First-principles data

## monoclinic Ag1 Al2 Au2 Sr1 in C2/m
GGA-PBEsol results
conventional cell volume: 248.0 Å³
number of formula units Z: 2

## orthorhombic Pb1 S3 Zr1 in Pnma
PET-OMAD-S (machine-learned potential) results
conventional cell volume (Z = 4): 463.2 Å³
volume per atom: 23.16 Å³

## monoclinic Cd1 Mg1 Se3 Zn1 in Cm
PET-OMAD-S (machine-learned potential) results
conventional cell volume (12 atoms): 305.5 Å³
volume per atom: 25.46 Å³

## orthorhombic C1 Ge3 Si2 in Imm2
HSE results
conventional cell volume: 213.9 Å³
number of atoms in the cell: 12
volume per atom: 17.83 Å³